RbBi₃O₄I₂ in Amm2
functional: r2SCAN meta-GGA
n-type DOS effective mass: 0.81 m0
effective density of states for electrons at T = 300 K: 1.8e+19 cm⁻³
energy offset of the second conduction band from the first: 0.70 eV
effective mass of holes: 1.1 m0
m*_DOS,h: 2.5 m0
Nv at 300 K: 1e+20 cm⁻³